r2SCAN+D3(BJ)+SOC gives spinel tritin tetranitride (Fd-3m) an energy relative to the P63/m structure of -158.2 meV/atom.